r²SCAN with HSE06 band edges gives Rh vacancy in BiRhS (P213) (in the growth that favours it most) (remark: further charges may be stable) a formation energy with the Fermi level at midgap of 1.81 eV.